First-principles data

With PBEsol+U+V, we obtain for Ti<sub>3</sub>VO<sub>8</sub> (C222, no. 21) (element: V) an average linear-response Hubbard U of 6.50 eV, an average intersite interaction V with the ligands from linear-response theory of 1.20 eV and a d-orbital contribution to the valence band maximum from PBEsol+U+V of 19 %.